La4Ni3Sb8 (space group I-42m)
functional: r²SCAN+rVV10
formation energy relative to the convex hull: 15 meV atom⁻¹
cohesive energy: 4.51 eV/atom
D(E_F): 0.52 per eV per atom
unenhanced Sommerfeld coefficient γ: 18.6 mJ/(mol K²)
mass density: 7.35 g/cm^3
E_form (SOC): -0.912 eV/atom

BiGa2O5 (space group Pnma)
functional: PET-MAD, harmonic, at constant volume, on a structure that the potential relaxed and DFT didn't
constant-volume heat capacity C_V at 298 K (MLIP, harmonic approximation): 154.4 J/(mol K)

Ni14GaSb (space group P4/mmm)
functional: r2SCAN meta-GGA
formation energy relative to the convex hull: 42 meV atom⁻¹
cohesive energy: 4.47 eV/atom
D(E_F): 1.11 per eV per atom
unenhanced Sommerfeld coefficient γ: 41.8 mJ/(mol K²)
mass density: 9.38 g/cm^3
E_form (SOC): -0.059 eV/atom

K4MgBr6 (space group R-3c)
functional: r²SCAN+rVV10
C_V at 50 K: 143 J/(mol K)
C_V at 100 K: 222 J/(mol K)
C_V at 200 K: 258 J/(mol K)
C_V at 298 K: 267 J/(mol K)
C_V at 600 K: 273 J/(mol K)
C_V at 1000 K: 274 J/(mol K)

Cu3MnO6 (space group P2_1/c)
functional: r²SCAN+U
formation energy relative to the convex hull: 105 meV atom⁻¹
D(E_F): 0.20 per eV per atom
unenhanced Sommerfeld coefficient γ: 4.8 mJ/(mol K²)
mass density: 5.90 g/cm^3

NiTa2Se6 (space group C2/m)
functional: PBEsol+DMFT
electronic specific heat coefficient: 4.437 mJ/(mol K²)

Y2Ge2O7 (space group P43212)
functional: r2SCAN meta-GGA
C_V at 50 K: 30 J/(mol K)
C_V at 100 K: 88 J/(mol K)
C_V at 200 K: 164 J/(mol K)
C_V at 298 K: 205 J/(mol K)
C_V at 600 K: 251 J/(mol K)
C_V at 1000 K: 265 J/(mol K)

WC-type NbN, pressurized to 7.5 GPa
functional: PBEsol+DMFT
electronic specific heat coefficient: 0.278 mJ/(mol K²)
measured: NbN (phase not stated) at ambient pressure: Sommerfeld coefficient 2.6 mJ/(mol K²) (low-temperature specific heat)